DFT results

r2SCAN+rVV10 predicts that amorphous (SnO2)0.49(ZnO)0.406(In2O3)0.042(GeO2)0.062 (remark: a learned potential made the glass) has a S_vib at T = 300 K of 2.54 k_B per atom and a zero-point vibrational energy (ZPVE) of 65.2 meV atom⁻¹.
r²SCAN predicts that tetragonal In8Ag4Ca [I4/mmm, No. 139] has an E above hull of 45 meV atom⁻¹, a crystal binding energy relative to isolated atoms of 2.66 eV per atom, an electronic density of states at the Fermi level N(E_F) of 0.30 per eV per atom, a bare electronic specific heat coefficient γ of 9.2 mJ/(mol K²) and a density of 7.83 g/cm^3.